First-principles data

Al2NiSr (Cmcm) by r2SCAN -> elastic constant C11 144 GPa, elastic constant C12 28.2 GPa, elastic constant C13 41.5 GPa, elastic constant C22 81.0 GPa, elastic constant C23 32.9 GPa, elastic constant C33 124 GPa
zeta-MnZn13 by r2SCAN -> elastic constant C11 145 GPa, elastic constant C12 78.8 GPa, elastic constant C13 60.1 GPa, elastic constant C22 89.0 GPa, elastic constant C23 63.9 GPa, elastic constant C33 137 GPa
YPO4 (P21/c) by r2SCAN -> elastic constant C46 -11.8 GPa
GeKS4Tb (P21) by r²SCAN+rVV10 and r²SCAN -> elastic constant C11 81.0 GPa, elastic constant C12 15.6 GPa, elastic constant C13 13.6 GPa, elastic constant C22 74.4 GPa, elastic constant C23 10.5 GPa, elastic constant C33 43.1 GPa
BaZnO2 (barium zincate) (Pnma) by r2SCAN -> elastic constant C11 110 GPa, elastic constant C12 54.4 GPa, elastic constant C13 58.5 GPa, elastic constant C22 159 GPa, elastic constant C23 57.1 GPa, elastic constant C33 110 GPa
ScSe5 (Cmcm) by r²SCAN+rVV10 -> elastic constant C44 3.4 GPa, elastic constant C55 3.1 GPa, elastic constant C66 5.2 GPa
Hf2Fe3Co (R-3m) by r2SCAN -> elastic constant C11 279 GPa, elastic constant C12 100 GPa, elastic constant C13 96.7 GPa, elastic constant C33 313 GPa, elastic constant C44 83.4 GPa, elastic constant C14 17.5 GPa
C2H10As2N2O4 (C2/c) by r²SCAN+rVV10 -> elastic constant C11 33.7 GPa, elastic constant C12 12.8 GPa, elastic constant C13 12.7 GPa, elastic constant C22 52.4 GPa, elastic constant C23 11.6 GPa, elastic constant C33 27.1 GPa
GeP4Si2 (P-42m) by r2SCAN -> elastic constant C11 127 GPa, elastic constant C12 52.4 GPa, elastic constant C13 42.8 GPa, elastic constant C33 127 GPa, elastic constant C44 65.7 GPa, elastic constant C66 76.3 GPa
RuAs3O9 (P-1) by r2SCAN -> elastic constant C44 37.6 GPa, elastic constant C55 34.9 GPa, elastic constant C66 13.0 GPa, elastic constant C14 -12.7 GPa, elastic constant C15 -8.2 GPa, elastic constant C16 -2.2 GPa
Cd4S6Si (Cc) by r2SCAN -> elastic constant C44 19.7 GPa, elastic constant C55 18.3 GPa, elastic constant C66 19.1 GPa, elastic constant C15 -0.2 GPa, elastic constant C25 0.7 GPa, elastic constant C35 3.5 GPa
BaCaAgF7 (P21/c) by r2SCAN -> elastic constant C46 -8.6 GPa
Sr2Ir3PtGa4 (P-4m2) by r2SCAN -> elastic constant C11 175 GPa, elastic constant C12 78.7 GPa, elastic constant C13 106 GPa, elastic constant C33 176 GPa, elastic constant C44 43.9 GPa, elastic constant C66 41.4 GPa
IrNiTi2 (Fm-3m) by r2SCAN (remark: elastically unstable) -> elastic constant C11 204 GPa, elastic constant C12 210 GPa, elastic constant C44 81.5 GPa
AsGaO6Zn2 (C2/c) by r2SCAN -> elastic constant C46 8.5 GPa
Ca2O5RhSr (Immm) by r2SCAN -> elastic constant C11 335 GPa, elastic constant C12 45.4 GPa, elastic constant C13 72.1 GPa, elastic constant C22 238 GPa, elastic constant C23 75.7 GPa, elastic constant C33 262 GPa